Simulation summary

Measurements on SnAu (P63/mmc) find a Young's modulus of 71 GPa (δ, bulk specimen, resonance). r²SCAN+rVV10 predicts that NiAs-type SnAu has a shear modulus of elasticity of 25 GPa and a Young's modulus of 68 GPa.

r²SCAN+rVV10 gives Ag₃LaSe₃ in R-3 a vibrational free energy at 50 K of 18 meV per atom, a vibrational free energy at 100 K of 10 meV per atom, a vibrational free energy at 200 K of -20 meV per atom, a vibrational free energy at 298 K of -62 meV per atom, a vibrational free energy at 600 K of -235 meV per atom and a vibrational free energy at 1000 K of -524 meV per atom.